Q: What does DFT-r2SCAN give for MgNi5As2 (#71)?
A: The elastic constant (C11) is 175 GPa, the elastic constant (C12) is 105 GPa, the elastic constant (C13) is 121 GPa, the elastic constant (C22) is 301 GPa, the elastic constant (C23) is 115 GPa and the elastic constant (C33) is 201 GPa.